Calculated properties

Compound, Space group, Theory, Result
trigonal La1 Si2 Sr1 Zn2, "P3̄m1, no. 164", optB88-vdW, conventional cell volume 140.7 Å³; number of atoms in the cell 6
trigonal Be2 N2 Zn1, "P3̄m1, no. 164", r²SCAN, conventional cell volume 83.20 Å³; number of formula units Z 2
hexagonal As1 K1 O3 Zn4, "P6̄m2, no. 187", WC, conventional cell volume (Z = 1) 146.4 Å³
monoclinic O2 Sn1, "C2/c, no. 15", GGA-PBEsol, conventional cell volume 384.5 Å³; number of formula units Z 8
orthorhombic Am1 I3, "Cmcm, no. 63", r2SCAN+rVV10, conventional cell volume 598.9 Å³; number of formula units Z 4
tetragonal Ca1 H4 K1 Na1, "P4/nmm, no. 129", r²SCAN, conventional cell volume (14 atoms) 248.5 Å³
rhombohedral Cs1 F3 Ge1, "R3m, no. 160", r²SCAN, conventional cell volume (hexagonal axes) 319.6 Å³; number of formula units Z 3; volume per atom 21.31 Å³
Cs2ClI, R-3m, GGA-PBEsol, conventional cell volume (hexagonal axes) 589.8 Å³; number of formula units Z 3
tetragonal Au1 Ti1 Zn2, "P4/mmm, no. 123", r2SCAN+SOC, conventional cell volume (4 atoms) 61.89 Å³
tetragonal H6 K2 Pb1 Sn1, "P4/mmm, no. 123", GGA-PBEsol, conventional cell volume (10 atoms) 167.2 Å³
Na2Zn3GeP4, Cm, r²SCAN, conventional cell volume (20 atoms) 392.4 Å³; volume per atom 19.62 Å³
HfPtIn, P-62c, r²SCAN, conventional cell volume (Z = 6) 344.5 Å³
tetragonal Cd1 F4 Rb2, "I4/mmm, no. 139", r2SCAN+rVV10, conventional cell volume 265.0 Å³; number of formula units Z 2
tetragonal C6 Si5 Sn1, "P4̄m2, no. 115", r²SCAN, conventional cell volume (Z = 1) 134.0 Å³
orthorhombic Al3 Pd4, "Immm, no. 71", r2SCAN+D3(BJ), conventional cell volume 200.9 Å³; number of formula units Z 2; volume per atom 14.35 Å³
orthorhombic Ga1 Ge2 Si15 Te2, "Cmc2₁, no. 36", r2SCAN+D4, conventional cell volume 3582 Å³; number of formula units Z 8; volume per atom 22.39 Å³